Compound	Symmetry	Case	Method	Remark	E_form [eV]
orthorhombic Si7C5Ge2	Imm2, No. 44	neutral vacancy on the silicon sublattice (V_{Si}) (site 3 of 4), 28-atom cell, μi = μi(pure element)	r2SCAN-L	doubtful: it includes the strain energy of another functional's geometry	0.55
Ag2MgInF7 weberite	-	neutral vacancy on the indium sublattice (V_{In}), under indium-rich conditions	r2SCAN	-	8.39